monoclinic TcK2Br2F4 (C2/m, No. 12) by r²SCAN => fluorine electric field gradient (Vzz) 11.2 ×10²¹ V/m², ηQ(F) 0.14
IrHgIn3 (Pm-3m) by r²SCAN => iridium electric field gradient (Vzz) 0.00 ×10²¹ V/m², mercury electric field gradient (Vzz) 0.00 ×10²¹ V/m², indium electric field gradient (Vzz) -44.3 ×10²¹ V/m², ηQ(In) 0.00, In quadrupolar coupling magnitude 827 MHz, position of the highest-frequency peak in the indium NQR spectrum 138 MHz
monoclinic CoGe (C2/m, No. 12) by r²SCAN => cobalt electric field gradient (Vzz) 1.41 ×10²¹ V/m², ηQ(Co) 0.31, Co quadrupolar coupling magnitude 14.3 MHz, position of the highest-frequency peak in the cobalt NQR spectrum 3.04 MHz, germanium electric field gradient (Vzz) -7.33 ×10²¹ V/m², ηQ(Ge) 0.05
Sr3ZnGe2 (Pnma) by r²SCAN => zinc electric field gradient (Vzz) 9.63 ×10²¹ V/m², ηQ(Zn) 0.04, Zn quadrupolar coupling magnitude 28.4 MHz, position of the highest-frequency peak in the zinc NQR spectrum 8.52 MHz
tetragonal ZnTiZr2C (P4/mmm, No. 123) by r²SCAN => carbon electric field gradient (Vzz) -0.39 ×10²¹ V/m², ηQ(C) 0.00
monoclinic Al3PdCa3 (C2/m, No. 12) by r²SCAN => palladium electric field gradient (Vzz) -5.40 ×10²¹ V/m², ηQ(Pd) 0.28, Pd quadrupolar coupling magnitude 86.1 MHz, position of the highest-frequency peak in the palladium NQR spectrum 25.4 MHz
Y2Pd5Ag (Pbam) by r²SCAN => yttrium electric field gradient (Vzz) -0.39 ×10²¹ V/m², ηQ(Y) 0.01, silver electric field gradient (Vzz) -7.92 ×10²¹ V/m², ηQ(Ag) 0.26
rhombohedral Pt7Pd2Ca3 (R-3m, No. 166) by r²SCAN => palladium electric field gradient (Vzz) -5.86 ×10²¹ V/m², ηQ(Pd) 0.00, Pd quadrupolar coupling magnitude 93.5 MHz, position of the highest-frequency peak in the palladium NQR spectrum 28.0 MHz
monoclinic Nb3K2Cl9 (C2/m, No. 12) by r2SCAN+rVV10 => potassium electric field gradient (Vzz) 1.35 ×10²¹ V/m², ηQ(K) 0.95, K quadrupolar coupling magnitude 1.97 MHz, position of the highest-frequency peak in the potassium NQR spectrum 1.12 MHz
orthorhombic AlSeI (Pca21, No. 29) by r2SCAN+rVV10 => aluminum electric field gradient (Vzz) -1.42 ×10²¹ V/m², ηQ(Al) 0.10, Al quadrupolar coupling magnitude 5.04 MHz, position of the highest-frequency peak in the aluminum NQR spectrum 1.51 MHz, selenium electric field gradient (Vzz) -15.7 ×10²¹ V/m², ηQ(Se) 0.14
CaNiGe (P4/nmm) by r²SCAN => calcium electric field gradient (Vzz) 0.14 ×10²¹ V/m², ηQ(Ca) 0.00, Ca quadrupolar coupling magnitude 0.142 MHz, position of the highest-frequency peak in the calcium NQR spectrum 0.030 MHz, nickel electric field gradient (Vzz) 0.33 ×10²¹ V/m², ηQ(Ni) 0.00
orthorhombic AgCs2Br3Cl (Amm2, No. 38) by r2SCAN+rVV10 => cesium electric field gradient (Vzz) -2.53 ×10²¹ V/m², ηQ(Cs) 0.82, Cs quadrupolar coupling magnitude 0.210 MHz, position of the highest-frequency peak in the cesium NQR spectrum 0.042 MHz, silver electric field gradient (Vzz) 6.10 ×10²¹ V/m², ηQ(Ag) 0.13
monoclinic CsHSO4 (P21/c, No. 14) by r²SCAN => cesium electric field gradient (Vzz) -2.54 ×10²¹ V/m², ηQ(Cs) 0.88, Cs quadrupolar coupling magnitude 0.211 MHz, position of the highest-frequency peak in the cesium NQR spectrum 0.041 MHz, hydrogen electric field gradient (Vzz) 2.57 ×10²¹ V/m², ηQ(H) 0.15
cubic Cr2PdSe4 (Fd-3m, No. 227) by r²SCAN => palladium electric field gradient (Vzz) 0.00 ×10²¹ V/m², chromium electric field gradient (Vzz) -0.83 ×10²¹ V/m², ηQ(Cr) 0.00, Cr quadrupolar coupling magnitude 3.00 MHz, position of the highest-frequency peak in the chromium NQR spectrum 1.50 MHz, selenium electric field gradient (Vzz) 8.77 ×10²¹ V/m²
monoclinic La4Sb2PTe (P2/m, No. 10) by r2SCAN+rVV10 => phosphorus electric field gradient (Vzz) -0.45 ×10²¹ V/m², ηQ(P) 0.46, tellurium electric field gradient (Vzz) -2.64 ×10²¹ V/m², ηQ(Te) 0.10
cubic Mn3Mo3N (Fd-3m, No. 227) by r²SCAN => molybdenum electric field gradient (Vzz) -4.08 ×10²¹ V/m², ηQ(Mo) 0.06, Mo quadrupolar coupling magnitude 2.17 MHz, position of the highest-frequency peak in the molybdenum NQR spectrum 0.650 MHz, nitrogen electric field gradient (Vzz) 0.49 ×10²¹ V/m², ηQ(N) 0.00